Calculations on vanadium at the Sc position in monoclinic Sc2BaSi3O10 in #11 with r²SCAN with HSE06 band edges (remark: further charges may be stable) yield a N_unpaired (q = +2) of 0.00, a N_unpaired (q = +1) of 1, a N_unpaired (q = 0) of 2 and a N_unpaired (q = -1) of 3.

Calculations on an Al vacancy defect in beta-Al2Ca3N4 with r²SCAN with HSE06 band edges yield a N_unpaired (q = +3) of 0.00, a N_unpaired (q = +2) of 1, a N_unpaired (q = -1) of 2, a N_unpaired (q = -2) of 1 and a N_unpaired (q = -3) of 0.00.

With r²SCAN with HSE06 band edges, we obtain for Sn on C's site in C in Fd-3m a N_unpaired (q = +1) of 1 and a N_unpaired (q = 0) of 0.00.

With r²SCAN with HSE06 band edges, we obtain for interstitial Ag in ZnInGaO4 in R3m a N_unpaired (q = +3) of 2, a N_unpaired (q = +2) of 1 and a N_unpaired (q = +1) of 0.00.

Calculations on Cr at the Y position in γ-yttrium pyrosilicate with r²SCAN with HSE06 band edges yield a N_unpaired (q = +2) of 1, a N_unpaired (q = +1) of 2, a N_unpaired (q = 0) of 3, a N_unpaired (q = -1) of 4 and a N_unpaired (q = -2) of 5.

Calculations on a N vacancy defect in rhombohedral TiMgN2 in #166 with r²SCAN with HSE06 band edges (remark: further charges may be stable; By its imaginary polar vibration the perfect crystal would distort at 0 K, and these numbers are for the undistorted form) yield a N_unpaired (q = +3) of 0.00 and a N_unpaired (q = +2) of 1.

Calculations on Ti at the Ta position in orthorhombic Ta3LaO9 in #62 (site 4a: 0 0 0) with r²SCAN with HSE06 band edges (remark: further charges may be stable) yield a N_unpaired (q = -1) of 0.00 and a N_unpaired (q = -2) of 1.

Calculations on a Bi vacancy defect in tetragonal Bi3Ca5F in #140 (Wyck. 8h, x/a = 0.34, y/b = 0.84, z/c = 0) with r²SCAN+rVV10 with HSE06 band edges (remark: further charges may be stable) yield a N_unpaired (q = +2) of 1 and a N_unpaired (q = +1) of 0.00.

Calculations on Sn on Sb's site in cubic K3Sb in Fm-3m with r²SCAN+rVV10 with HSE06 band edges yield a N_unpaired (q = +1) of 2, a N_unpaired (q = 0) of 1 and a N_unpaired (q = -1) of 0.00.

Calculations on a N vacancy defect in orthorhombic magnesium germanium nitride (site 4a: 0.1 0.14 0.41) with r²SCAN with HSE06 band edges yield a N_unpaired (q = +3) of 0.00, a N_unpaired (q = +2) of 1, a N_unpaired (q = +1) of 0.00, a N_unpaired (q = 0) of 1 and a N_unpaired (q = -1) of 0.00.

Calculations on Na vacancy in NaLi3SiO4 in I41/a with r²SCAN with HSE06 band edges (remark: further charges may be stable) yield a N_unpaired (q = 0) of 1 and a N_unpaired (q = -1) of 0.00.

With r²SCAN+rVV10 with HSE06 band edges, we obtain for a Se-on-Hg antisite in orthorhombic Hg2MgSe3 in #44 (remark: further charges may be stable) a N_unpaired (q = +2) of 0.00, a N_unpaired (q = +1) of 1 and a N_unpaired (q = 0) of 0.00.